Simulation summary

According to r2SCAN+rVV10, tetragonal CdRb2GeTe4 (I-42m, no. 121) has a principal EFG component V_zz at the Rb site of 4.73 ×10²¹ V/m², a quadrupole asymmetry parameter for rubidium of 0.46, an absolute value of eQV_zz/h at the rubidium nucleus of 15.3 MHz, a highest pure quadrupole resonance frequency of rubidium of 7.91 MHz, a principal EFG component V_zz at the Cd site of -3.88 ×10²¹ V/m² and a quadrupole asymmetry parameter for cadmium of 0.00.